First-principles data

r2SCAN predicts that TiIrRhAl in #44 has a density of states within about 0.4 eV of the Fermi energy of 0.306 states/eV per atom, a Voigt–Reuss–Hill shear modulus of 119.1 GPa, a Hill Young's modulus E$_H$ of 305.3 GPa, a Poisson's ratio (Hill) of 0.281, an isotropic aggregate V$_P$ of 6.002 km s⁻¹ and a transverse sound velocity v$_t$ of the polycrystalline aggregate of 3.310 km s⁻¹.
PBEsol predicts that Fe$_7$InC$_2$ in #225 has a density of states within about 0.4 eV of the Fermi energy of 1.067 states/eV per atom, a degree of spin polarisation around E$_F$ of -46.64 %, a Voigt–Reuss–Hill shear modulus of 67.93 GPa, a Hill Young's modulus E$_H$ of 186.5 GPa, a single-crystal elastic constant C11 of 412.1 GPa and a single-crystal elastic constant C12 of 161.2 GPa.
r2SCAN predicts that a neutral missing O atom (site 4 of 4) in Sr$_4$RuFe$_3$O$_{12}$ in #123 (supercell size: 40 atoms) has a density of states within about 0.4 eV of the Fermi energy of 0.229 states/eV per atom, a degree of spin polarisation around E$_F$ of -34.74 % and a maximum local spin moment of 3.680 Bohr magnetons.
r2SCAN predicts that La6Zn17GaIn6 in C2 has a density of states within about 0.4 eV of the Fermi energy of 0.404 states/eV per atom.
HSE06 predicts that Ca$_2$Mg$_{10}$Al$_3$Ga in #5 has a density of states within about 0.4 eV of the Fermi energy of 0.300 states/eV per atom.
PBEsol predicts that NbFe$_2$Au$_8$ in #12 (lattice fixed to that of NbFe$_2$Pd$_8$) has a density of states within about 0.4 eV of the Fermi energy of 0.557 states/eV per atom, a degree of spin polarisation around E$_F$ of -35.81 % and a maximum local spin moment of 2.751 Bohr magnetons.
r2SCAN predicts that Ca2Ag6AlGa3 in P-6m2 has a density of states within about 0.4 eV of the Fermi energy of 0.367 states/eV per atom.
AM05 predicts that Ti$_4$NbMo$_3$N$_4$ in #107 has a density of states within about 0.4 eV of the Fermi energy of 0.554 states/eV per atom.
PBEsol gives MgCd$_3$Hf$_4$Bi$_4$ in #38 a density of states within about 0.4 eV of the Fermi energy of 0.474 states/eV per atom and an E$_{mix}$ (ref. MgHfBi and CdHfBi, both I4/mmm) of 2.628 meV atom⁻¹.
WC predicts that MgTiZrPd in #35 has a density of states within about 0.4 eV of the Fermi energy of 0.709 states/eV per atom.
r2SCAN gives a neutral Ba vacancy in Ba2Zn3In2 in C2/m (28-atom cell) a density of states within about 0.4 eV of the Fermi energy of 0.640 states/eV per atom.
rev-vdW-DF2 predicts that MoAs in #187 has a density of states within about 0.4 eV of the Fermi energy of 0.482 states/eV per atom.
PBEsol predicts that NbNiB$_4$ in #65 (lattice fixed to that of ZrNiB$_4$) has a density of states within about 0.4 eV of the Fermi energy of 0.410 states/eV per atom.
OFR2 gives MgZr$_2$Pt$_9$ in #123 a density of states within about 0.4 eV of the Fermi energy of 0.543 states/eV per atom.
HSEsol gives a substitutional Sn impurity at the Hf site in Ba$_3$ScHf$_2$O$_9$ in #164 (1/4 substitution) a density of states within about 0.4 eV of the Fermi energy of 0.494 states/eV per atom.
r2SCAN+SOC predicts that In$_5$Ga$_3$P$_8$ in #12 (remark: doubtful) has a density of states within about 0.4 eV of the Fermi energy of 0.420 states/eV per atom.
r2SCAN predicts that a substitutional Fe impurity at the Rh site in RhAl$_3$ in #136 (1/8 substitution) has a density of states within about 0.4 eV of the Fermi energy of 0.252 states/eV per atom.
rev-vdW-DF2 predicts that a substitutional Sr impurity at the Y site (site 3 of 3) in MgY$_3$Ag$_4$ in #123 (1/12 substitution) has a density of states within about 0.4 eV of the Fermi energy of 0.756 states/eV per atom.
HSE06 gives a neutral missing Sr atom in SrPd$_4$Si in #51 (supercell size: 24 atoms) a density of states within about 0.4 eV of the Fermi energy of 0.288 states/eV per atom.
r2SCAN+rVV10 gives CaFePN in #129 a density of states within about 0.4 eV of the Fermi energy of 0.348 states/eV per atom.
r2SCAN predicts that Sr$_2$RhZn in #160 has a density of states within about 0.4 eV of the Fermi energy of 0.581 states/eV per atom.
HISS gives Mo substituting for Zr (site 1 of 4) in HfZr4TiN6 in P3m1 (1 in 16) a density of states within about 0.4 eV of the Fermi energy of 0.263 states/eV per atom.
MS0 predicts that a neutral Nb-on-Sn antisite (site 2 of 2) in NbMoSn2S8 in Pmm2 (24-atom cell) has a density of states within about 0.4 eV of the Fermi energy of 0.374 states/eV per atom.
r2SCAN+SOC gives Ti2Se in C2/m a density of states within about 0.4 eV of the Fermi energy of 0.860 states/eV per atom.
LDA predicts that YSc$_2$Hf$_3$CN$_5$ in #8 has a density of states within about 0.4 eV of the Fermi energy of 0.187 states/eV per atom.
r2SCAN+SOC predicts that a neutral missing Ir atom (site 2 of 2) in Y$_5$Ir$_2$Pb in #69 (supercell size: 32 atoms) has a density of states within about 0.4 eV of the Fermi energy of 0.876 states/eV per atom.
AM05 gives a neutral missing As atom (4-fold site) in Sr$_2$Pd$_4$GeAs$_3$ in #115 (supercell size: 30 atoms) a density of states within about 0.4 eV of the Fermi energy of 0.539 states/eV per atom.
GAM predicts that HfAgGe$_2$ in #129 has a density of states within about 0.4 eV of the Fermi energy of 0.374 states/eV per atom.
optB88-vdW gives a substitutional Au impurity at the Pt site in RuPtAl$_2$ in #123 (1/8 substitution) a density of states within about 0.4 eV of the Fermi energy of 0.236 states/eV per atom.
optPBE-vdW predicts that a neutral H interstitial in TiPd$_4$Au$_3$ in #139 (supercell size: 32 atoms) has a density of states within about 0.4 eV of the Fermi energy of 0.513 states/eV per atom.
r2SCAN predicts that substitutional N on the O site (N(O)) (next to 1 Mo, 1 Ti and 1 V) in orthorhombic MoO8TiV2 in Immm (site fraction 1/24) has a density of states within about 0.4 eV of the Fermi energy of 0.320 states/eV per atom, a degree of spin polarisation around E$_F$ of 97.13 %, a total spin moment per cell of 11 Bohr magnetons and a maximum local spin moment of 1.345 Bohr magnetons.
r2SCAN gives CuGeF$_6$ in #148 (remark: doubtful: the average over energy may be far from the value at the Fermi level itself, and can even change the other way) a density of states within about 0.4 eV of the Fermi energy of 0.334 states/eV per atom.